## Sr3Al3Ge2SbO14 (P321)
r2SCAN meta-GGA results
electron Fröhlich parameter αe: 2.69
stabilisation energy of the electron polaron: 142 meV
polaron effective mass m*p (electron): 0.76 m₀
valence-band Fröhlich constant: 8.60
average LO phonon energy: 51 meV

## PrCuS2 (P21/c)
r2SCAN meta-GGA results
electron Fröhlich parameter αe: 0.888
stabilisation energy of the electron polaron: 28 meV
polaron effective mass m*p (electron): 0.52 m₀
valence-band Fröhlich constant: 1.06
binding energy of the hole polaron: 34 meV
effective mass of the hole polaron: 0.71 m₀

## Bi2(SeO3)2(SeO4) (C2/c)
r2SCAN meta-GGA results
electron Fröhlich parameter αe: 4.70
stabilisation energy of the electron polaron: 219 meV
average LO phonon energy: 42 meV

## Ba2Lu2O5 (Ima2)
r2SCAN meta-GGA results
electron Fröhlich parameter αe: 2.42
stabilisation energy of the electron polaron: 131 meV
polaron effective mass m*p (electron): 0.87 m₀
valence-band Fröhlich constant: 3.76
binding energy of the hole polaron: 211 meV
average LO phonon energy: 52 meV

## BaZn(BO3)F (P-6)
r2SCAN meta-GGA results
electron Fröhlich parameter αe: 3.06
stabilisation energy of the electron polaron: 151 meV
polaron effective mass m*p (electron): 0.96 m₀
valence-band Fröhlich constant: 6.61
average LO phonon energy: 47 meV

## monoclinic GeP (C2/m)
r2SCAN+rVV10 and r2SCAN results
electron Fröhlich parameter αe: 0.085
stabilisation energy of the electron polaron: 3.2 meV
polaron effective mass m*p (electron): 0.41 m₀
valence-band Fröhlich constant: 0.115
binding energy of the hole polaron: 4.4 meV
effective mass of the hole polaron: 0.39 m₀

## Li2P2S6 (C2/m)
r2SCAN meta-GGA results
electron Fröhlich parameter αe: 2.90
stabilisation energy of the electron polaron: 99 meV
polaron effective mass m*p (electron): 3.0 m₀
valence-band Fröhlich constant: 2.32
binding energy of the hole polaron: 80 meV
effective mass of the hole polaron: 1.9 m₀

## alpha-Sr2P2O7
r2SCAN meta-GGA results
electron Fröhlich parameter αe: 3.71
stabilisation energy of the electron polaron: 174 meV
polaron effective mass m*p (electron): 1.2 m₀
valence-band Fröhlich constant: 10.1
average LO phonon energy: 44 meV

## La3AlS6 (Cmc21)
r2SCAN+rVV10 and r2SCAN results
electron Fröhlich parameter αe: 2.39
stabilisation energy of the electron polaron: 91 meV
valence-band Fröhlich constant: 2.49
binding energy of the hole polaron: 94 meV
effective mass of the hole polaron: 2.4 m₀
average LO phonon energy: 37 meV

## PbGaO(BO3) (Pnma)
r2SCAN meta-GGA results
electron Fröhlich parameter αe: 2.64
stabilisation energy of the electron polaron: 151 meV
polaron effective mass m*p (electron): 1.5 m₀
valence-band Fröhlich constant: 4.83
binding energy of the hole polaron: 288 meV
average LO phonon energy: 56 meV

## Ba3Al2As4 (Pnma)
r2SCAN+rVV10 and r2SCAN results
electron Fröhlich parameter αe: 1.58
stabilisation energy of the electron polaron: 33 meV
polaron effective mass m*p (electron): 1.2 m₀
average LO phonon energy: 21 meV

## BaSr2Sb2 (P-3m1)
r2SCAN+rVV10 and r2SCAN results
electron Fröhlich parameter αe: 1.55
stabilisation energy of the electron polaron: 26 meV
polaron effective mass m*p (electron): 0.81 m₀
valence-band Fröhlich constant: 2.02
binding energy of the hole polaron: 35 meV
effective mass of the hole polaron: 1.4 m₀

## BaZnBe2(BO3)2F2 (P-3)
r2SCAN meta-GGA results
electron Fröhlich parameter αe: 2.98
stabilisation energy of the electron polaron: 183 meV
polaron effective mass m*p (electron): 1.1 m₀
valence-band Fröhlich constant: 7.54
average LO phonon energy: 59 meV

## GeSe (R3m)
r2SCAN meta-GGA results
electron Fröhlich parameter αe: 0.292
stabilisation energy of the electron polaron: 6.7 meV
polaron effective mass m*p (electron): 0.25 m₀
valence-band Fröhlich constant: 0.321
binding energy of the hole polaron: 7.3 meV
effective mass of the hole polaron: 0.29 m₀

## GaTaO4 (C2/m)
r2SCAN meta-GGA results
electron Fröhlich parameter αe: 3.88
stabilisation energy of the electron polaron: 327 meV
average LO phonon energy: 81 meV

## beta-CsCl
r2SCAN+rVV10 and r2SCAN results
electron Fröhlich parameter αe: 3.76
stabilisation energy of the electron polaron: 79 meV
polaron effective mass m*p (electron): 0.96 m₀
valence-band Fröhlich constant: 10.6
average LO phonon energy: 20 meV